Ba2CuS3 [Immm, No. 71] by MS-B86bl => unit cell volume (12 atoms) 329.8 Å³